Simulation summary

Ti2SiGe (Pmmm); DFT (LDA); unit cell volume 57.89 Å³; number of formula units Z 1
Ti3Ge (Pm-3n); hybrid DFT (HSE06); unit cell volume 126.9 Å³; number of formula units Z 2
MnGa2Si3 (Cmcm); DFT (r2SCAN); unit cell volume 345.1 Å³; number of atoms in the cell 24
CaMgAg (Pnma); DFT (r2SCAN); unit cell volume (Z = 4) 297.7 Å³
TaSiAs (Pnma); DFT (r2SCAN); unit cell volume (12 atoms) 193.3 Å³; volume per atom 16.11 Å³
Cs3SbS4 (I-43m); DFT (r2SCAN); unit cell volume (Z = 2) 606.2 Å³; volume per atom 37.89 Å³
SnGe2C4Si (Aem2); GFN1-xTB (tight binding); unit cell volume 391.5 Å³; number of formula units Z 4; volume per atom 12.23 Å³
Zr4V3CrGe4 (C2/m); optPBE-vdW; unit cell volume 406.5 Å³; number of atoms in the cell 24
TaPd2Zn (Fmmm); PET-OMat-S (machine-learned potential); unit cell volume (16 atoms) 246.3 Å³
Ba2Mg2Sb3 (C2/m); r2SCAN+rVV10; unit cell volume 952.6 Å³; number of formula units Z 4
NaYSi2N4 (I-4); DFT (r2SCAN); unit cell volume (Z = 2) 185.0 Å³
RbBa2Bi3O9 (P-3m1); DFT (r2SCAN); unit cell volume (15 atoms) 241.5 Å³
LiTaPd2 (C2/m); DFT (r2SCAN); unit cell volume (24 atoms) 367.9 Å³
Y2ZrAlN (P4/mmm); DFT (r2SCAN); unit cell volume (Z = 1) 101.2 Å³; volume per atom 20.23 Å³
Ag12Zn3Al (P4/mmm); DFT (r2SCAN); unit cell volume (Z = 1) 264.5 Å³
IrPtGeSi (Pmn2_1); DFT-PBEsol; unit cell volume (8 atoms) 120.6 Å³
Ca3Mg (Pm-3m); DFT (r2SCAN); unit cell volume 147.1 Å³; number of atoms in the cell 4; volume per atom 36.78 Å³
MnRu15Al4 (P4/mmm); DFT-PBE; unit cell volume 277.0 Å³; number of atoms in the cell 20; volume per atom 13.85 Å³
CaMgCu2Al2 (P-3m1); DFT-PBEsol; unit cell volume 110.5 Å³; number of atoms in the cell 6
Cs5I4Cl (R-3m); DFT-PBE; unit cell volume (hexagonal axes) 1708 Å³; number of formula units Z 3; volume per atom 56.94 Å³
Ba2NiPtO6 (P2_1/m); DFT (r2SCAN); unit cell volume (Z = 2) 288.6 Å³
RuB3 (P-6m2); DFT (r2SCAN); unit cell volume (Z = 1) 32.88 Å³
Ni2InSb (Pmn21); DFT-PBE; unit cell volume 136.7 Å³; number of atoms in the cell 8
NiPbO3 (R-3); DFT-PBEsol; unit cell volume (hexagonal axes) 437.1 Å³; number of formula units Z 6
Ti2RuNiSb2 (I-42d); MACE-MPA-0 (machine-learned potential); unit cell volume (24 atoms) 441.4 Å³; volume per atom 18.39 Å³
La2YMgFe (P4/mmm); DFT (r2SCAN); unit cell volume (5 atoms) 148.2 Å³
TiTaNiGe5 (P4/mmm); hybrid DFT (HSE06); unit cell volume (Z = 1) 123.6 Å³
AlIn2Se2O2 (C2/m); hybrid DFT (HSE06); unit cell volume 249.2 Å³; number of atoms in the cell 14; volume per atom 17.80 Å³
RuNi4Al5 (P4/mmm); r2SCAN+rVV10; unit cell volume (Z = 1) 120.2 Å³; volume per atom 12.02 Å³
Li2Ca2(CO3)3 (C2); DFT (r2SCAN); unit cell volume (32 atoms) 358.7 Å³
Rb2MoH4Br2 (I4/mmm); DFT-PBEsol; unit cell volume (18 atoms) 387.0 Å³
Sr2RhAl (R3m); DFT (LDA); unit cell volume (hexagonal axes, Z = 3) 368.3 Å³